monoclinic Ni(IO$_3$)$_2$·4H$_2$O (No. 14); r2SCAN+rVV10; energy above hull (E$_{hull}$) 0.0 meV atom⁻¹; cohesion energy 3.48 eV atom⁻¹; ρ 3.73 g cm⁻³; formation enthalpy with spin-orbit coupling -0.858 eV atom⁻¹; vs measured: Ni(IO3)2(H2O)4 (phase not stated): formation enthalpy = -401.7 kcal/mol, or -0.8295 eV/atom (298 K)
beta-Ba3Ge4 (P42/mnm); r2SCAN; energy above hull (E$_{hull}$) 0.0 meV atom⁻¹; cohesion energy 3.78 eV atom⁻¹; ρ 5.15 g cm⁻³
monoclinic Mn$_5$Si$_2$O$_{10}$ (No. 14); r2SCAN+U; energy above hull (E$_{hull}$) 32 meV atom⁻¹; ρ 4.25 g cm⁻³
monoclinic Rb$_8$Fe$_2$O$_7$ (No. 14); r2SCAN+U; energy above hull (E$_{hull}$) 0.0 meV atom⁻¹; ρ 4.11 g cm⁻³
triclinic Li$_3$Cr$_2$O$_5$ (No. 2); r2SCAN+U; energy above hull (E$_{hull}$) 18 meV atom⁻¹; ρ 3.99 g cm⁻³
tetragonal KIr$_2$F$_{11}$ (No. 140); r2SCAN; energy above hull (E$_{hull}$) 17 meV atom⁻¹; cohesion energy 3.66 eV atom⁻¹; ρ 4.40 g cm⁻³; formation enthalpy with spin-orbit coupling -1.917 eV atom⁻¹
triclinic Cs$_2$KCmF$_6$ (No. 2); r2SCAN; energy above hull (E$_{hull}$) 9 meV atom⁻¹; cohesion energy 4.59 eV atom⁻¹; ρ 5.03 g cm⁻³; total magnetization 7 μB per formula unit; formation enthalpy with spin-orbit coupling -3.454 eV atom⁻¹
monoclinic InWO$_4$F (No. 12); r2SCAN; energy above hull (E$_{hull}$) 29 meV atom⁻¹; cohesion energy 5.51 eV atom⁻¹; ρ 5.27 g cm⁻³; formation enthalpy with spin-orbit coupling -2.271 eV atom⁻¹
orthorhombic NaMnAsO$_4$ (No. 62); r2SCAN+U; energy above hull (E$_{hull}$) 0.0 meV atom⁻¹; ρ 4.03 g cm⁻³
triclinic ordered Cs$_{0.5}$Li$_{0.5}$FeCl$_3$ (No. 1); r2SCAN+U+rVV10; energy above hull (E$_{hull}$) 92 meV atom⁻¹; ρ 2.75 g cm⁻³
trigonal CsYMnCl$_6$ (No. 149); r2SCAN+U+rVV10; energy above hull (E$_{hull}$) 42 meV atom⁻¹; ρ 2.71 g cm⁻³
monoclinic bismuth(I) chloride (BiCl) (No. 12); r2SCAN+rVV10; energy above hull (E$_{hull}$) 40 meV atom⁻¹; cohesion energy 2.71 eV atom⁻¹; ρ 6.51 g cm⁻³; formation enthalpy with spin-orbit coupling -0.743 eV atom⁻¹; vs measured: BiCl (phase not stated): formation enthalpy = -131 kJ/mol, or -0.679 eV/atom (298 K)